Simulation summary

* PaFeAl (C2/m): DFT (r2SCAN) cell volume 215.9 Å³, number of formula units Z 4
* PtK4P2S8 (P-1, No. 2): DFT-PBEsol cell volume 387.1 Å³, number of formula units Z 1
* ScKRb2H6 (Fm-3m, No. 225): MACE-MPA-0 (machine-learned potential) unit cell volume 778.4 Å³, number of formula units Z 4, volume per atom 19.46 Å³
* MgLa2O4 (I4/mmm, No. 139): DFT (r2SCAN) unit-cell volume (14 atoms) 191.1 Å³, volume per atom 13.65 Å³
* Ni2VSi3 (Ibam, No. 72): SevenNet-l3i5 (machine-learned potential) unit-cell volume 325.1 Å³, number of formula units Z 4
* PtZn (Pm-3m, No. 221): DFT (LDA) unit cell volume (Z = 1) 27.07 Å³
* CdTa2 (I4/mmm, No. 139): DFT-PBEsol conventional cell volume (6 atoms) 110.7 Å³
* In2ZnCu2Se5 (Cm, No. 8): SevenNet-0 (machine-learned potential) unit cell volume (20 atoms) 502.9 Å³
* EuBe3Al2O7 (P1): DFT (r2SCAN) unit cell volume (Z = 1) 119.2 Å³
* MoTi3C2Se2 (P21/m, No. 11): DFT-PBE volume of the unit cell 217.4 Å³, number of atoms in the cell 16, volume per atom 13.59 Å³
* Ti4Al2Bi (I4/mmm): DFT (r2SCAN) conventional cell volume (Z = 4) 500.9 Å³
* SiGe (R-3m, No. 166): DFT-PBE unit cell volume (hexagonal axes, 12 atoms) 265.6 Å³